Computed values

a-Ni₃₄W₆₆ / r2SCAN (remark: a learned potential made the glass) / density ρ: 16.394 g/cc / CN_avg: 12.453 / mean bond length: 2.739 Å / energy of formation: 0.280 eV/atom